First-principles data

- MgHgCd2Se4 (P2221), (2,2) superlattice: HSE06 average bond length from Hg to its 4 closest atoms 2.671 Å
- CdHg5Se2Te4 (C2): r2SCAN average bond length from Hg to its 4 closest atoms 2.796 Å, average bond length from Cd to its 4 closest atoms 2.757 Å